DFT results

crystal  symmetry  functional  result  experiment
AgSn3Se4  Cmmm  r2SCAN+rVV10  energy above hull (E_hull) 37 meV/atom; atomization energy per atom 3.43 eV/atom; DOS at EF 0.41 per eV per atom; band value of the electronic specific heat coefficient 7.68 mJ/(mol K²); crystal density 6.55 g/cm3; ΔEf with SOC -0.372 eV/atom  -
HfMoAs4  Cm  r2SCAN  energy above hull (E_hull) 33 meV/atom; atomization energy per atom 4.43 eV/atom; DOS at EF 0.02 per eV per atom; band value of the electronic specific heat coefficient 0.30 mJ/(mol K²); crystal density 8.66 g/cm3; ΔEf with SOC -0.522 eV/atom  -
Ba5BiAs2  I4/mcm  r2SCAN+rVV10  energy above hull (E_hull) 0.0 meV/atom; atomization energy per atom 3.73 eV/atom; DOS at EF 0.05 per eV per atom; band value of the electronic specific heat coefficient 0.88 mJ/(mol K²); crystal density 5.49 g/cm3; ΔEf with SOC -1.254 eV/atom  -
YAu2Zn9  I4_1/amd  r2SCAN  energy above hull (E_hull) 0.0 meV/atom; atomization energy per atom 2.33 eV/atom; DOS at EF 0.23 per eV per atom; band value of the electronic specific heat coefficient 6.5 mJ/(mol K²); crystal density 9.27 g/cm3; ΔEf with SOC -0.321 eV/atom  -
CsNa2CeBr8  P2/m  r2SCAN+rVV10  energy above hull (E_hull) 87 meV/atom; atomization energy per atom 3.23 eV/atom; DOS at EF 0.05 per eV per atom; band value of the electronic specific heat coefficient 1.3 mJ/(mol K²); crystal density 3.73 g/cm3  -
NiPdZn2  P4/mmm  r2SCAN  energy above hull (E_hull) 21 meV/atom; atomization energy per atom 3.33 eV/atom; DOS at EF 0.29 per eV per atom; band value of the electronic specific heat coefficient 2.76 mJ/(mol K²); crystal density 9.63 g/cm3  -
La3Mg4Ga4  Immm  r2SCAN  energy above hull (E_hull) 8 meV/atom; atomization energy per atom 3.25 eV/atom; DOS at EF 0.32 per eV per atom; band value of the electronic specific heat coefficient 8.2 mJ/(mol K²); crystal density 4.95 g/cm3  -
KEuGeSe4  P2_1/m  r2SCAN+rVV10  energy above hull (E_hull) 13 meV/atom; atomization energy per atom 3.79 eV/atom; DOS at EF 0.58 per eV per atom; band value of the electronic specific heat coefficient 9.59 mJ/(mol K²); crystal density 4.89 g/cm3  -
NaGa4  I4/mmm  r2SCAN  energy above hull (E_hull) 0.0 meV/atom; atomization energy per atom 2.67 eV/atom; DOS at EF 0.18 per eV per atom; band value of the electronic specific heat coefficient 2.10 mJ/(mol K²); crystal density 5.12 g/cm3  -
PtCu2Sn4  R-3m  r2SCAN  energy above hull (E_hull) 48 meV/atom; atomization energy per atom 3.93 eV/atom; DOS at EF 0.35 per eV per atom; band value of the electronic specific heat coefficient 5.81 mJ/(mol K²); crystal density 9.24 g/cm3; ΔEf with SOC -0.129 eV/atom  -
RbK2Cu2Cl7  I4/mmm  r2SCAN+U+rVV10  energy above hull (E_hull) 35 meV/atom; DOS at EF 0.14 per eV per atom; band value of the electronic specific heat coefficient 4.1 mJ/(mol K²); crystal density 3.08 g/cm3  -
La2Rh4AuGe3  P-4m2  r2SCAN  energy above hull (E_hull) 87 meV/atom; atomization energy per atom 5.30 eV/atom; DOS at EF 0.49 per eV per atom; band value of the electronic specific heat coefficient 11.6 mJ/(mol K²); crystal density 9.65 g/cm3; ΔEf with SOC -0.836 eV/atom  -
ZrV6Sn6  P6/mmm  r2SCAN  energy above hull (E_hull) 0.0 meV/atom; atomization energy per atom 4.34 eV/atom; DOS at EF 0.41 per eV per atom; band value of the electronic specific heat coefficient 12.5 mJ/(mol K²); crystal density 7.76 g/cm3; ΔEf with SOC -0.241 eV/atom  -
W2CoRh  I4/mmm  r2SCAN  energy above hull (E_hull) 140 meV/atom; atomization energy per atom 6.49 eV/atom; DOS at EF 0.51 per eV per atom; band value of the electronic specific heat coefficient 4.80 mJ/(mol K²); crystal density 15.84 g/cm3; ΔEf with SOC 0.055 eV/atom  -
Cu4VCl6F  Cm  r2SCAN+U  energy above hull (E_hull) 130 meV/atom; DOS at EF 0.53 per eV per atom; band value of the electronic specific heat coefficient 15.0 mJ/(mol K²); crystal density 3.51 g/cm3  -
Ni12Al3As  P4/mmm  r2SCAN  energy above hull (E_hull) 13 meV/atom; atomization energy per atom 4.70 eV/atom; DOS at EF 0.50 per eV per atom; band value of the electronic specific heat coefficient 19.0 mJ/(mol K²); crystal density 8.11 g/cm3  -
Sr2W2N5  C2/m  r2SCAN  energy above hull (E_hull) 48 meV/atom; atomization energy per atom 5.75 eV/atom; DOS at EF 0.13 per eV per atom; band value of the electronic specific heat coefficient 2.70 mJ/(mol K²); crystal density 7.27 g/cm3; ΔEf with SOC -0.911 eV/atom  -
MnFeSi2  P4/mmm  r2SCAN  energy above hull (E_hull) 123 meV/atom; atomization energy per atom 4.52 eV/atom; DOS at EF 0.41 per eV per atom; band value of the electronic specific heat coefficient 3.84 mJ/(mol K²); crystal density 6.67 g/cm3  -
Ba3CuGa4  Pmmn  r2SCAN  energy above hull (E_hull) 50 meV/atom; atomization energy per atom 3.09 eV/atom; DOS at EF 0.36 per eV per atom; band value of the electronic specific heat coefficient 6.80 mJ/(mol K²); crystal density 5.39 g/cm3  -
Na3RhPu3S8  R-3m  r2SCAN  energy above hull (E_hull) 48 meV/atom; atomization energy per atom 4.42 eV/atom; DOS at EF 0.50 per eV per atom; band value of the electronic specific heat coefficient 17.7 mJ/(mol K²); crystal density 5.43 g/cm3; ΔEf with SOC -1.613 eV/atom  -
YMgNi4Sn2  R-3m  r2SCAN  energy above hull (E_hull) 80 meV/atom; atomization energy per atom 4.19 eV/atom; DOS at EF 0.61 per eV per atom; band value of the electronic specific heat coefficient 11.60 mJ/(mol K²); crystal density 7.59 g/cm3; ΔEf with SOC -0.314 eV/atom  -
La6MnBi2  P-62m  r2SCAN+rVV10  energy above hull (E_hull) 24 meV/atom; atomization energy per atom 4.37 eV/atom; DOS at EF 0.66 per eV per atom; band value of the electronic specific heat coefficient 14.04 mJ/(mol K²); crystal density 7.13 g/cm3; ΔEf with SOC -0.587 eV/atom  -
NbV2Ga  P4/mmm  r2SCAN  energy above hull (E_hull) 30 meV/atom; atomization energy per atom 4.91 eV/atom; DOS at EF 0.27 per eV per atom; band value of the electronic specific heat coefficient 2.56 mJ/(mol K²); crystal density 7.23 g/cm3  -
Mn2Se3  R-3m  r2SCAN+rVV10  energy above hull (E_hull) 34 meV/atom; atomization energy per atom 3.76 eV/atom; DOS at EF 0.23 per eV per atom; band value of the electronic specific heat coefficient 2.70 mJ/(mol K²); crystal density 5.55 g/cm3  -
Fr6I2Cl3  C2/m  r2SCAN+rVV10  energy above hull (E_hull) 76 meV/atom; DOS at EF 0.13 per eV per atom; band value of the electronic specific heat coefficient 3.4 mJ/(mol K²); crystal density 4.65 g/cm3; ΔEf with SOC -1.792 eV/atom  -
Co14Al  P4_2/mnm  r2SCAN  energy above hull (E_hull) 94 meV/atom; atomization energy per atom 4.63 eV/atom; DOS at EF 0.92 per eV per atom; band value of the electronic specific heat coefficient 32.4 mJ/(mol K²); crystal density 8.56 g/cm3  -
La2Pt4Zn3In  P-4m2  r2SCAN  energy above hull (E_hull) 41 meV/atom; atomization energy per atom 4.62 eV/atom; DOS at EF 0.47 per eV per atom; band value of the electronic specific heat coefficient 11.0 mJ/(mol K²); crystal density 11.38 g/cm3; ΔEf with SOC -0.856 eV/atom  -
Sb  Pmma  r2SCAN+rVV10  energy above hull (E_hull) 39 meV/atom; atomization energy per atom 2.76 eV/atom; DOS at EF 0.33 per eV per atom; band value of the electronic specific heat coefficient 0.78 mJ/(mol K²); crystal density 6.78 g/cm3; ΔEf with SOC 0.040 eV/atom  Sb (R-3m): cohesive energy 62.7 kcal/mol, Sommerfeld coefficient 0.11 mJ/(mol K²) (low-temperature heat capacity), density 6.69 g/cm³ (300 K); Sb (amorphous, IV, explosive): formation enthalpy 2.54 kcal/mol (298 K, relative to crystalline Sb III)
Eu2PI  R-3m  r2SCAN+rVV10  energy above hull (E_hull) 0.0 meV/atom; atomization energy per atom 4.12 eV/atom; DOS at EF 0.41 per eV per atom; band value of the electronic specific heat coefficient 3.84 mJ/(mol K²); crystal density 6.18 g/cm3; ΔEf with SOC -1.671 eV/atom  -
YbZn2Sb2  P-3m1  r2SCAN+rVV10  energy above hull (E_hull) 0.0 meV/atom; atomization energy per atom 2.77 eV/atom; DOS at EF 0.23 per eV per atom; band value of the electronic specific heat coefficient 2.75 mJ/(mol K²); crystal density 7.40 g/cm3; ΔEf with SOC -0.524 eV/atom  -
Y4ScZn5  P4/mmm  r2SCAN  energy above hull (E_hull) 6 meV/atom; atomization energy per atom 3.17 eV/atom; DOS at EF 0.90 per eV per atom; band value of the electronic specific heat coefficient 21.1 mJ/(mol K²); crystal density 5.54 g/cm3  -
NbFeRh6  P4/mmm  r2SCAN  energy above hull (E_hull) 14 meV/atom; atomization energy per atom 5.80 eV/atom; DOS at EF 0.63 per eV per atom; band value of the electronic specific heat coefficient 11.92 mJ/(mol K²); crystal density 11.36 g/cm3  -